Compound & Space group & Functional & Result \\
\hline
BiSbSeTe2 & Cm & PET-OMat-S (machine-learned potential) & conventional cell volume (Z = 4) 689.1 Å³ \\
antifluorite dipotassium monosulfide & - & PBE & conventional cell volume (12 atoms) 414.9 Å³ \\
monoclinic Pb2HgSnTeSe3 & Pm, No. 6 & PET-MAD-S 1.6 (machine-learned potential) & conventional cell volume (Z = 1) 234.2 Å³ \\
antifluorite K2Se & Fm-3m & PBEsol & conventional cell volume 436.3 Å³; number of atoms in the cell 12; volume per atom 36.36 Å³ \\
tetragonal TiTcH & P4/mmm, No. 123 & r2SCAN & conventional cell volume 32.79 Å³; number of formula units Z 1 \\
CdSnAsP & C2 & r2SCAN & conventional cell volume (Z = 4) 429.7 Å³ \\
HfZrO4 & P21/m & SevenNet-l3i5 (machine-learned potential) & conventional cell volume (12 atoms) 138.2 Å³; volume per atom 11.52 Å³ \\
hexagonal Ca3Au3PSb2 & P-62m, No. 189 & BEEF-vdW & conventional cell volume (9 atoms) 215.5 Å³ \\
cubic cadmium(II) telluride & - & PBEsol & conventional cell volume 273.6 Å³; number of atoms in the cell 8; volume per atom 34.21 Å³ \\
rhombohedral LiAgTa2O6 & R3, No. 146 & SevenNet-0+D3(BJ) (machine-learned potential) & conventional cell volume (hexagonal axes) 347.8 Å³; number of formula units Z 3 \\
cubic Nd6MgS8 & Fm-3m, No. 225 & r2SCAN+rVV10 & conventional cell volume 1476 Å³; number of atoms in the cell 60 \\
Hf3CrN4 & Pm-3m & r2SCAN & conventional cell volume 89.00 Å³; number of formula units Z 1 \\
Ba4Mg3Zn & P4/mmm & PBEsol & conventional cell volume (8 atoms) 296.6 Å³ \\
HfZr3N4 & Cmmm & PBE & conventional cell volume 192.4 Å³; number of formula units Z 2; volume per atom 12.02 Å³ \\
tetragonal Cu2ZnHfSe4 & I-42m, No. 121 & PBE & conventional cell volume (16 atoms) 380.3 Å³; volume per atom 23.77 Å³ \\
tetragonal AuCu2Zn & I4/mmm, No. 139 & PBEsol & conventional cell volume (Z = 2) 106.7 Å³; volume per atom 13.34 Å³ \\
tetragonal dibarium magnesium disilicate & P-421m, No. 113 & r2SCAN+rVV10 & conventional cell volume (Z = 2) 361.7 Å³ \\
rhombohedral Al8C3N4 & R-3m, No. 166 & r2SCAN+rVV10 & conventional cell volume (hexagonal axes) 493.2 Å³; number of formula units Z 3; volume per atom 10.96 Å³ \\
rhombohedral RbLi2BiCl6 & R-3, No. 148 & r2SCAN & conventional cell volume (hexagonal axes, Z = 3) 904.6 Å³ \\
goslarite (ZnSO4·7H2O) & - & BLYP & conventional cell volume (Z = 4) 1042 Å³ \\
NiNbO4 & P2/c & MACE-MPA-0 (machine-learned potential) & conventional cell volume (12 atoms) 132.9 Å³ \\
trigonal barium cobalt niobate & P-3m1, No. 164 & PBEsol & conventional cell volume 198.9 Å³; number of formula units Z 1 \\
rhombohedral caesium cyanide & R3m, No. 160 & WC & conventional cell volume (hexagonal axes, 9 atoms) 217.2 Å³ \\
monoclinic Cs2H2SeS & Pm, No. 6 & BEEF-vdW & conventional cell volume 211.6 Å³; number of atoms in the cell 6 \\